Computed values

formula, space group, functional, remark, result
half-Heusler MgNiBi, -, r2SCAN, -, total magnetic moment 0.00 μB per formula unit
La2GeSi2, Cmcm, r2SCAN, -, magnetic moment per formula unit 0.00 μB
Ca2La2In2N, I4/mmm, HSE06, -, total spin moment 0.00 μB/formula unit
Mg2SeS, I-42d, HSE06, -, total spin moment 0.00 μB per formula unit
TlCN, P4/nmm, HSE06, -, total spin moment per formula unit 0.00 μB
BaSrCdSb2, Cmc21, r²SCAN+rVV10, -, magnetic moment 0.00 μB/formula unit
Fe3Co3Ni4, P3m1, vdW-DF2, another spin order may be lower, net magnetic moment 13.91 μB per formula unit
La2MnIr3Sb4, P-4m2, r2SCAN, -, total spin moment 4.04 μB per formula unit
RbCeMnO4, Imma, r²SCAN+U, -, total magnetic moment 4.00 μB/formula unit
AgCoF4, Cmmm, PBEsol, not the ground state, total spin moment 3.88 μB/formula unit
Hf3CrN4, R-3m, SCAN+rVV10, another spin order may be lower, total spin moment 2.01 μB per formula unit
SrGa2Sn3, C2/m, r2SCAN, -, magnetic moment 0.00 μB/formula unit
Sc2NiSi2, P4/mbm, PBE, -, net moment per formula unit 0.00 μB
NpP2IO8, P-1, r2SCAN, -, magnetic moment 0.76 μB/formula unit
Li6Ni13Si6O32, P-1, r²SCAN+U, the magnetic order is undecided, total magnetic moment per formula unit 18.00 μB
RbCrI3, C2/c, r²SCAN+rVV10, -, magnetic moment per formula unit 0.00 μB
Lu2Cd3S6, C2/m, r²SCAN+rVV10, -, net magnetic moment 0.00 μB/formula unit
PrRhGe2, Cmcm, r2SCAN, 4f moments left out, magnetic moment 0.00 μB per formula unit
Rb3Sr2Gd3O8, R-3m, PBE, -, M_tot per f.u. 7.00 Bohr magnetons
MoTeO6, R-3, r²SCAN+rVV10, -, net moment 0.00 μB/formula unit
YPu2I6, C2/m, r²SCAN+rVV10, -, total magnetic moment 12.50 μB/formula unit
PbSnTeSe, R3m, HSE06+D3, -, magnetic moment 0.00 μB/formula unit
Sr3Hg12TeS14, C2, r²SCAN+rVV10, -, M_tot per f.u. 0.00 Bohr magnetons
Ti4CoN2, Cmcm, r2SCAN, -, net magnetic moment 0.00 μB per formula unit
HfVPb3S10, P3m1, rev-vdW-DF2, -, total magnetic moment 0.00 μB/formula unit
K2PbZnO4, Pc, r2SCAN, -, total magnetic moment 0.00 μB per formula unit
NaCaBi, Pnma, r2SCAN, -, magnetic moment 0.00 μB per formula unit
Pd7Te, Fm-3m, PBEsol, -, net magnetic moment 0.00 μB per formula unit
CsMoO3F, P4bm, r²SCAN+rVV10, -, total magnetic moment 0.00 μB per formula unit
Al28SiC20, R-3, SCAN, -, magnetic moment per formula unit 0.00 μB
TaOF3, Cmcm, r²SCAN+rVV10, -, total spin moment per formula unit 0.00 μB
MnFeNi4Pt2, P-4m2, PBE, another spin order may be lower, magnetic moment per formula unit 10.07 μB